Calculated properties

Mg4Ni5Sb4 (R3m) was studied in r2SCAN, where its real relative permittivity (n² − k²) at 633 nm equals 3.6 and its imaginary part of the relative permittivity at 633 nm equals 6.7.
Within r2SCAN, Yb2CdPb (Fm-3m) is found to have a real relative permittivity (n² − k²) at 633 nm of -4.0 and an imaginary part of the relative permittivity at 633 nm of 17.
CoNiPt2 (Pmmm) was studied in r2SCAN, where its real relative permittivity (n² − k²) at 633 nm equals -11 and its imaginary part of the relative permittivity at 633 nm equals 28.
Within r2SCAN, Ni5SnSb (P4/mmm) is found to have a real relative permittivity (n² − k²) at 633 nm of -11 and an imaginary part of the relative permittivity at 633 nm of 16.
Within r2SCAN, Mg7Cu (P-6m2) is found to have a real relative permittivity (n² − k²) at 633 nm of -34 and an imaginary part of the relative permittivity at 633 nm of 14.
Within r2SCAN, MgNiPdZn (F-43m) is found to have a real relative permittivity (n² − k²) at 633 nm of -5.0 and an imaginary part of the relative permittivity at 633 nm of 14.
Within r2SCAN, MnRh3 (Pm-3m) is found to have a real relative permittivity (n² − k²) at 633 nm of -23 and an imaginary part of the relative permittivity at 633 nm of 30.
HfRu4Zn2Ge (P4/mmm) was studied in r2SCAN, where its real relative permittivity (n² − k²) at 633 nm equals 1.1 and its imaginary part of the relative permittivity at 633 nm equals 13.
Within r2SCAN+rVV10, BaSrPdIn (R3m) is found to have a real relative permittivity (n² − k²) at 633 nm of -5.9 and an imaginary part of the relative permittivity at 633 nm of 7.3.
SrIr3Al2 (P6/mmm) was studied in r2SCAN, where its real relative permittivity (n² − k²) at 633 nm equals -14 and its imaginary part of the relative permittivity at 633 nm equals 12.
CeMg (P4/mmm) was studied in r2SCAN, where its real relative permittivity (n² − k²) at 633 nm equals -3.2 and its imaginary part of the relative permittivity at 633 nm equals 16.
Sc4Ga2O (P21/m) was studied in r2SCAN, where its real relative permittivity (n² − k²) at 633 nm equals -3.7 and its imaginary part of the relative permittivity at 633 nm equals 15.
Within r2SCAN, NdNiGa (Pnma) is found to have a real relative permittivity (n² − k²) at 633 nm of 5.0 and an imaginary part of the relative permittivity at 633 nm of 21.
Within r2SCAN, Ca2Rh3ZnGa4 (P-4m2) is found to have a real relative permittivity (n² − k²) at 633 nm of -9.8 and an imaginary part of the relative permittivity at 633 nm of 11.
Au2InGa (P21/m) was studied in r2SCAN, where its real relative permittivity (n² − k²) at 633 nm equals -28 and its imaginary part of the relative permittivity at 633 nm equals 25.
Within r2SCAN, Y2Rh5AgB2 (P4/mbm) is found to have a real relative permittivity (n² − k²) at 633 nm of -4.4 and an imaginary part of the relative permittivity at 633 nm of 21.
Ba2ZnGa4Ge3 (P-4m2) was studied in r2SCAN, where its real relative permittivity (n² − k²) at 633 nm equals -2.4 and its imaginary part of the relative permittivity at 633 nm equals 25.
Within r2SCAN, Ca4IrCu (C2/c) is found to have a real relative permittivity (n² − k²) at 633 nm of -6.0 and an imaginary part of the relative permittivity at 633 nm of 10.
Within r2SCAN, Y8Se3S4 (C2/m) is found to have a real relative permittivity (n² − k²) at 633 nm of -7.2 and an imaginary part of the relative permittivity at 633 nm of 7.3.
Sc3BiAsO (P2_1/m) was studied in r2SCAN, where its real relative permittivity (n² − k²) at 633 nm equals 11 and its imaginary part of the relative permittivity at 633 nm equals 9.2.
Zr2Se (Pnnm) was studied in r2SCAN, where its real relative permittivity (n² − k²) at 633 nm equals 1.7 and its imaginary part of the relative permittivity at 633 nm equals 21.
MgPd2Al3 (P6/mmm) was studied in r2SCAN, where its real relative permittivity (n² − k²) at 633 nm equals -17 and its imaginary part of the relative permittivity at 633 nm equals 17.
Within r2SCAN, W4Fe3 (P6/mmm) is found to have a real relative permittivity (n² − k²) at 633 nm of -6.3 and an imaginary part of the relative permittivity at 633 nm of 31.
Within r2SCAN+rVV10, Y5SnS5 (C2/m) is found to have a real relative permittivity (n² − k²) at 633 nm of 5.1 and an imaginary part of the relative permittivity at 633 nm of 6.4.